First-principles data

When FeB2O3F2 [Cm] is calculated with HSE06, the electronic band gap at the HSE06 level is 4.34 eV.